compound, space group, theory, result
alpha-Ga₂O₃, "R3̄c, No. 167", SevenNet-l3i5 (machine-learned potential), "cell volume V (hexagonal axes, Z = 6) 302.0 Å³; volume per atom 10.07 Å³"
PbO2, P21/c, DFT (r2SCAN), cell volume V (18 atoms) 248.8 Å³
face-centered cubic Cu, -, DFT (PBE), cell volume V 47.97 Å³; number of atoms in the cell 4
HfMo₄TaW₂, "P4/mmm, No. 123", DFT (PBEsol), cell volume V (Z = 1) 128.9 Å³; volume per atom 16.11 Å³